crystal & space group & theory & result \\
\hline
hexagonal MoRhIr$_6$ & #187 & r2SCAN & free-carrier plasma energy without interband screening 6.09 eV; smallest principal Drude plasma energy ħω_p 5.55 eV; −Re(ε)/Im(ε) at a wavelength of 633 nm 0.08; solar energy absorption of an opaque layer 29 %; daylight transmission at 10 nm thickness 11 %; hyperbolic bandwidth 0.00 eV \\
hexagonal YPd$_6$As$_4$ & #187 & r2SCAN & free-carrier plasma energy without interband screening 3.11 eV; smallest principal Drude plasma energy ħω_p 2.51 eV; lowest plasmon excitation energy 16.25 eV; −Re(ε)/Im(ε) at a wavelength of 633 nm 0.17; solar energy absorption of an opaque layer 43 %; daylight transmission at 10 nm thickness 37 % \\
Pd5Pt2Au5 & C2/m & r2SCAN & free-carrier plasma energy without interband screening 5.35 eV; smallest principal Drude plasma energy ħω_p 4.88 eV; −Re(ε)/Im(ε) at a wavelength of 633 nm 0.62; solar energy absorption of an opaque layer 31 %; daylight transmission at 10 nm thickness 27 %; hyperbolic bandwidth 0.00 eV \\
hexagonal KAu$_4$In$_6$ & #187 & r2SCAN & free-carrier plasma energy without interband screening 5.13 eV; smallest principal Drude plasma energy ħω_p 4.55 eV; lowest plasmon excitation energy 10.28 eV; −Re(ε)/Im(ε) at a wavelength of 633 nm 1.0; solar energy absorption of an opaque layer 23 %; daylight transmission at 10 nm thickness 23 % \\